Computed values

r2SCAN run on monoclinic strontium hydroxide bromide (space group C2/m, monoclinic) finished: volume = 20.8 Å³/atom
r2SCAN run on rhombohedral RbLi₆NbO₆ (space group R3̄m, rhombohedral) finished: conduction-band effective mass parallel to the ab plane = 5.5 mₑ, electron effective mass along c = 5.3 mₑ
r²SCAN+rVV10 run on tetragonal CuHgTe₂(103) (space group I4̄2d, tetragonal) finished: E_vac − E_F = 5.17 eV
r2SCAN run on tetragonal La₂IrPt₃Si₄ (space group P4̄m2, tetragonal) finished: mean ε2 over 800–2500 nm (interband only, no Drude term) = 24